Simulation summary

compound  symmetry  case  functional  remark  result
W4SeTe7  Pm  +1.6% uniaxial strain parallel to [100]  r2SCAN+rVV10  -  hole conductivity effective mass (directional harmonic mean) 1.174 m0; E(ε) − E(0) 2.614 meV per atom; uniaxial stress σ (positive in tension) 2.085 GPa
Mg2TaIr3  Cmmm  -  r2SCAN meta-GGA  66% if the elements aren't told apart  fraction of the Wulff shape covered by the predominant {hkl} family 40 %
La2Ag2Au3  Cmcm  -  r2SCAN meta-GGA  -  imaginary part of the interband dielectric function at 3 eV 8.3; imaginary part of the interband dielectric function at 5 eV 6.9
Yb7Au3  P63mc  -  r2SCAN meta-GGA  metallic, and in good metals electrons carry most of the heat  bulk modulus divided by modulus of rigidity 3.09; vl 2.30 km s⁻¹; transverse sound velocity 1.09 km s⁻¹; Debye sound velocity vD 1.23 km s⁻¹; Debye temperature TD 120 K; minimum lattice contribution to the thermal conductivity 0.27 W/(m·K)
YRhCuSi2  I-4m2  -  r2SCAN meta-GGA  -  Si 3p PDOS per atom integrated over occupied states 3.0; band center ε_3p − EF of occupied Si states -3.71 eV
BaLaNiO4  I4mm  -  r2SCAN+U  -  imaginary part of the interband dielectric function at 0.5 eV 4.2; imaginary part of the interband dielectric function at 0.75 eV 3.1; imaginary part of the interband dielectric function at 1 eV 4.3; imaginary part of the interband dielectric function at 1.25 eV 2.9; imaginary part of the interband dielectric function at 1.5 eV 3.2; imaginary part of the interband dielectric function at 2 eV 2.2
Ge(SO3)2  P21/c  Dy on Ge's site, in the growth that favours it most  r2SCAN with HSE06 band edges  further charges may be stable  energy of formation for net charge +1 with the electron chemical potential at the VBM 1.91 eV; energy of formation for net charge 0 with the electron chemical potential at the VBM 3.23 eV; energy of formation for net charge -1 with the electron chemical potential at the VBM 5.52 eV
LaCo5P2  Immm  -  r2SCAN meta-GGA  -  density of states at the Fermi energy 0.67 per eV per atom